{"compound": "triclinic MoC4O4F6", "space_group": "P-1, no. 2", "method": "r²SCAN+U+rVV10", "24 component of the elastic stiffness tensor in Voigt notation [GPa]": 0.7, "25 component of the elastic stiffness tensor in Voigt notation [GPa]": 2.4, "26 component of the elastic stiffness tensor in Voigt notation [GPa]": -0.7, "34 component of the elastic stiffness tensor in Voigt notation [GPa]": 3.6, "35 component of the elastic stiffness tensor in Voigt notation [GPa]": 5.6, "36 component of the elastic stiffness tensor in Voigt notation [GPa]": -3.1}
{"compound": "cubic Ca2AgSn", "space_group": "Fm-3m, no. 225", "method": "r2SCAN meta-GGA", "interband ε2 averaged over 800–2500 nm": 18}
{"compound": "cubic TiNiRhSn", "space_group": "F-43m, no. 216", "method": "r2SCAN meta-GGA", "avg. Bader vol. (Ti) [Å3]": 9.9, "avg. Bader vol. (Ni) [Å3]": 13.8, "avg. Bader vol. (Rh) [Å3]": 18.9, "avg. Bader vol. (Sn) [Å3]": 17.1}
{"compound": "orthorhombic W2SiGe", "space_group": "Pmmm, no. 47", "method": "HSE06 hybrid DFT", "lowest zone-center optical phonon frequency (negative if imaginary) [1/cm]": -123.6}